First-principles data

Q: What does r2SCAN+rVV10 give for Nb3Br7Cl (P3m1, trigonal)?
A: The energy above the convex hull is 5 meV per atom, the cohesive energy is 4.09 eV atom⁻¹ and the density ρ is 5.20 g/cm3.